First-principles data

| compound | symmetry | method | result |
|---|---|---|---|
| Sn3S4Te2 | P-3m1, No. 164 | DFT (LDA) | cell volume (9 atoms) 218.5 Å³ |
| Ti3Ni2Zn3 | P-62m, No. 189 | DFT-PBEsol | unit cell volume 112.0 Å³; number of formula units Z 1 |
| LiO | P-6m2, No. 187 | DFT (r2SCAN) | conventional cell volume 32.69 Å³; number of atoms in the cell 4 |
| Hf2SnGeO8 | I-42m, No. 121 | DFT (r2SCAN) | volume of the conventional unit cell 259.0 Å³; number of atoms in the cell 24; volume per atom 10.79 Å³ |
| Cs2CP2 | C2/m, No. 12 | DFT (r2SCAN) | unit cell volume (Z = 2) 378.8 Å³ |
| MnIr2Ge | Fm-3m, No. 225 | TM | unit cell volume (Z = 4) 221.5 Å³; volume per atom 13.84 Å³ |
| La2Ni3IrSb4 | P-4m2, No. 115 | DFT (r2SCAN) | unit cell volume 206.9 Å³; number of atoms in the cell 10 |
| Mg6V2O9 | R-3, No. 148 | DFT (r2SCAN) | cell volume (hexagonal axes) 495.7 Å³; number of atoms in the cell 51; volume per atom 9.720 Å³ |
| Cs2Na2HfS4 | C222, No. 21 | DFT (r2SCAN) | conventional cell volume (Z = 2) 609.4 Å³; volume per atom 33.85 Å³ |
| ZrPtZn | P-62m, No. 189 | DFT (r2SCAN) | volume of the conventional unit cell (Z = 3) 156.5 Å³; volume per atom 17.39 Å³ |
| HfZrTi4 | P6/mmm, No. 191 | DFT (r2SCAN) | cell volume V 229.3 Å³; number of atoms in the cell 12 |
| cubic SrSnO3 | Pm-3m | CHGNet 0.3.0 (machine-learned potential) | volume of the conventional unit cell 69.66 Å³; number of atoms in the cell 5 |
| ScAlGa2O6 | R3, No. 146 | DFT-PBEsol | volume of the conventional unit cell (hexagonal axes) 296.9 Å³; number of atoms in the cell 30 |
| Cd2GeSiP4 | I-4, No. 82 | DFT (r2SCAN) | unit-cell volume 349.4 Å³; number of atoms in the cell 16 |
| InSb-IV | Cmcm | optPBE-vdW | conventional cell volume (24 atoms) 724.9 Å³ |
| KLuS2 | P6_3/mmc, No. 194 | hybrid DFT (HSE06) | unit cell volume 199.9 Å³; number of atoms in the cell 8 |